Ba2RuO2Se2 in C2/m was studied in r2SCAN, where its net magnetic moment equals 0.00 μB per formula unit.
Pd2Co3Pt2Ni in I-4m2 was studied in HSE12 (remark: another spin order may be lower), where its total moment μ_tot equals 9.42 μB per formula unit.
Within r2SCAN, AsCuTl₂ in Cmcm, orthorhombic is found to have a magnetic moment of 0.00 μB per formula unit.
Within r2SCAN, Cu₂Lu₅Pd₂ in I4/mmm, tetragonal is found to have a net magnetisation per formula unit of 0.00 μB.
Within LDA, BaNi12B6 in R-3m is found to have a total moment μ_tot of 0.00 μB per formula unit.
Al₂CoCrPt₂Ti₂ in Pmmm, orthorhombic was studied in AM05, where its magnetic moment equals 0.5 μB/formula unit.
Within PBE, B₂Fe₃Ni in Fmm2, orthorhombic is found to have a net magnetisation per formula unit of 6.32 μB.
Within MGGAC, Ga₂Mn₂Si in P-3m1, trigonal is found to have a magnetic moment per formula unit of 4.71 μB.
Within AM05, AgCo₇O₈ in R-3m, rhombohedral is found to have a net moment per formula unit of 0.45 μB.
Ca₂O₄Si in P-3m1, trigonal was studied in r2SCAN, where its total spin moment per formula unit equals 0.00 μB.
HfPd₆Ti in Fm-3m, cubic was studied in r2SCAN (remark: the magnetic order is undecided), where its net moment equals 0.27 μB/formula unit.
Co₂F₇Rb₃ in I4/mmm, tetragonal was studied in r2SCAN+U, where its net magnetic moment equals 0.00 μB/formula unit.
Li₂NiO₄Si in Pmn2₁, orthorhombic was studied in r2SCAN, where its net moment per formula unit equals 0.00 μB.
Within r2SCAN, Sr2Fe4GeP3 in Amm2 is found to have a net magnetic moment of 0.00 μB per formula unit.
orthorhombic O₃SrZr in Pnma, orthorhombic was studied in r2SCAN, where its net magnetic moment equals 0.00 μB/formula unit.
Within r2SCAN, SrCeO3 in Pnma is found to have a net magnetisation per formula unit of 0.00 μB.
Within r2SCAN+rVV10, Bi₂CuRbSSe₃ in Cmcm, orthorhombic is found to have a magnetic moment of 0.00 μB per formula unit.
Ag₄Ge₃Pt₁₇ in P-1, triclinic was studied in r2SCAN, where its net magnetic moment equals 0.00 μB per formula unit.
MgV3O(PO4)3 in P21 was studied in r2SCAN+U, where its total moment μ_tot equals 6.0 μB per formula unit.
pyrochlore Mo₂O₇Y₂ was studied in r2SCAN, where its magnetic moment per formula unit equals 4.00 μB.
CGa₇ in P2₁/c, monoclinic was studied in r2SCAN, where its net magnetic moment equals 0.00 μB/formula unit.
Within r2SCAN+SOC, CaMg₂O₄V in Cmmm, orthorhombic (remark: not the ground state) is found to have a net magnetic moment of 3.00 μB per formula unit.
Within r2SCAN, Ta3NbFe2 in P4/mmm is found to have a magnetic moment of 0.00 μB per formula unit.
Co₆Cu in P-3m1, trigonal was studied in PBE (remark: another spin order may be lower), where its net magnetic moment equals 9.44 μB per formula unit.